Computed values

C3In2N6 (No. 167)
functional: r²SCAN
EFG Vzz (N): -1.88 ×10²¹ V/m²
nitrogen electric field gradient (EFG) asymmetry parameter: 0.76
absolute value of the nuclear quadrupole coupling constant of nitrogen: 0.929 MHz
highest zero-field quadrupole resonance frequency of the N nuclei: 0.873 MHz

a-Sb0.13Te0.87
functional: r²SCAN+rVV10
remark: a learned potential made the glass; this method failed its lab check; its conductivities tend to be low
diffuson thermal conductivity (Allen-Feldman) at room temperature: 0.150 W m⁻¹ K⁻¹
thermal diffusivity κ/(ρc) at room temperature: 0.133 mm²/s

YReCo (Imma), (103) surface
functional: r²SCAN
E_vac − EF: 3.72 eV

GaSb2Ti5 (No. 140)
functional: r²SCAN
λ_dip (reflectance): 480 nm
reflectance at the dip: 41 %

S3SbTl3 (No. 160), nitrogen at the sulfur position (NS)
functional: r²SCAN+rVV10 with HSE06 band edges
remark: further charges may be stable
trap level Et − Ev (2+/+): 0.48 eV
trap depth Ec − Et (2+/+): 1.45 eV
trap level Et − Ev (+/−): 0.74 eV
trap depth Ec − Et (+/−): 1.19 eV

Co5PdAl6 (Cmmm), +1% uniaxial strain along [010]
functional: r²SCAN
net magnetization: 0.20 μ_B/atom

CaNi4P2Sb (No. 123), Sb-121 Moessbauer spectrometry
functional: r²SCAN
Sb isomer shift relative to InSb: 2.28 mm/s
quadrupolar coupling constant at the Sb nucleus: -1.39 mm/s
EFG Vzz (Sb): 3.17 ×10²¹ V/m²
antimony electric field gradient (EFG) asymmetry parameter: 0.00

Ba4InZn (No. 123)
functional: r²SCAN+rVV10
reflectance at 450 nm: 42 %
reflectance at 550 nm: 53 %
reflectance at 633 nm: 56 %
reflectance at 650 nm: 56 %

MgNZr3 (No. 47), at 4 GPa
functional: MACE-MPA-0 (machine-learned potential)
min. optical phonon freq. at Γ (imag. as negative): 105.8 cm-1

Al3BAs2P2 (Fmm2)
functional: HSE
highest Γ-point phonon frequency of the simulation cell: 632.0 cm-1
ΔE_mix vs. P-4m2 B2AsP and P-4m2 Al2AsP: 112.4 meV atom⁻¹

pentlandite-type Co8FeS8
functional: r²SCAN
unscreened Drude plasma frequency ħω_p: 2.23 eV
lowest plasmon frequency: 4.69 eV
transparency bandwidth above the plasmon resonance: 0.00 eV
αs (opaque sample): 43 %
visible transmittance T_vis at a film thickness of 10 nm: 12 %
average interband dielectric loss factor ε″ over the 800–2500 nm band: 29

DyH2 (Fm-3m)
functional: r²SCAN
absorption cross section per unit volume of a small sphere in water from 400 to 700 nm: 8.6 μm²/μm³
absorption cross section per unit volume of a small sphere in water from 700 to 1350 nm: 32 μm²/μm³

Au2CaSSiTe3 (No. 8)
functional: r²SCAN
mean atomic volume: 28.6 A^3/atom

AgPdBr3 (P-1)
functional: HSE
theoretical Eg^dir: 2.35 eV
theoretical energy gap including spin-orbit interaction: 2.26 eV

Ga2Si2Y (No. 164)
functional: PET-OMat-S (machine-learned potential)
min. optical phonon freq. at Γ (imag. as negative): 96.97 cm-1

CuFeNi2 (No. 123), on the lattice of FePd2Cu
functional: PBEsol+DMFT
largest paramagnetic-state d-shell local moment at long times: 2.664 Bohr magnetons
largest instantaneous d-shell magnetic moment: 2.844 Bohr magnetons